Simulation summary

monoclinic HfO₂(111̄)/HgCdO₂(100) junction by r²SCAN+rVV10 => work of separation 1.48 J/m², shortest distance across 2.12 Å, interface dipole 1.05 eV
EuYbH₂Br₂ [P4mm, tetragonal] by r2SCAN => electron density of states mass 0.29 m_e, effective density of conduction states at 300 K 4e+18 per cm³, distance to the next conduction band of its spin 0.42 eV, distance to the conduction bottom of the other spin 0.08 eV, distance to the next valence band of its spin 0.00 eV, distance to the valence top of the other spin 0.02 eV
Cs₃GaU₃S₈ [R3̄m, rhombohedral] by r²SCAN+rVV10 => magnetisation 0.15 T
VFeRuAl [F-43m], at 600 K by r2SCAN => median free path (heat carriers) 32 nm, median speed (heat carriers) 3.8 km/s, median lifetime (heat carriers) 8.4 ps
ZrZn₅ [P6/mmm, hexagonal] by r2SCAN => interband ε2 (3 eV) 15, interband ε2 (5 eV) 13
La₂SiN₃ [Cmce, orthorhombic] by r2SCAN => absorption of a small sphere in water (400 to 700 nm) 7.6 μm²/μm³, absorption of a small sphere in water (700 to 1350 nm) 23 μm²/μm³
film of ZrZn on β-Ga₂O₃(001) by r2SCAN => interface energy -2.29 J/m²
RhCo₂Ni [Pmm2, orthorhombic] by LDA => orbital moment of the most magnetic element 0.076 μB
Ca₃BiP [R3̄c, rhombohedral] by r²SCAN with spin–orbit coupling => valence spin splitting 0.00 meV, valence spin splitting coefficient α 0.00 eV Å, conduction spin splitting 0.00 meV, conduction spin splitting coefficient α 0.00 eV Å
C19H38O7 [P1] by r²SCAN+rVV10 => energy above hull 84 meV/atom, cohesive energy 4.37 eV/atom, density 1.38 g/cm³
Na₃Sr₂UO₆ [C2/m, monoclinic] by HSE06 => calculated band gap 3.98 eV
Ag₂TiF₆ (silver hexafluorotitanate) [P4₂/mnm, tetragonal], electron self-trapping by r2SCAN => trapping energy 0.77 eV, level below conduction band 1.68 eV, distortion energy 0.91 eV, hopping barrier 0.24 eV